Simulation summary

r2SCAN meta-GGA run on Al2FeLa3O9 in P4/mmm (remark: doubtful: the k-mesh, or the interpolation on it, may be too coarse; another spin order may be lower) finished: magnetic moment = 4.60 μB/formula unit